| Compound | Symmetry | System | Method | Third-order force as a percentage of the second-order force for classical thermal displacements | % of heat-carrying phonon scattering from 4ph processes | Percentage of lattice thermal conductivity from wave-like tunnelling |
|---|---|---|---|---|---|---|
| tetragonal Cs₄CuK₂O₈Si₂ | P4₂/mnm | absolute temperature 300 K | r2SCAN | 18 | 12 | 26 |
| γ-N₄Sn₃ | - | absolute temperature 300 K | r2SCAN | 13 | 3 | 2 |
| tetragonal Al₂O₇Sm₂Sr | I4/mmm | absolute temperature 600 K | r2SCAN | 16 | 21 | 23 |
| Sr4MgSi2N6 | Fddd | at 300 K | r2SCAN | 14 | 11 | 9 |
| rhombohedral Ba₃LaO₆Rh | R3̄c | absolute temperature 300 K | r2SCAN | 16 | 4 | 9 |
| triclinic Al₂MgSe₂Te₂ | P1 | absolute temperature 300 K | r²SCAN+rVV10 | 18 | 8 | 1 |
| DyFeO₃ orthoferrite | - | absolute temperature 300 K | r²SCAN+U | 14 | 9 | 8 |
| rhombohedral O₈Pd₃Sr₂ | R3̄m | absolute temperature 300 K | r2SCAN | 14 | 3 | 2 |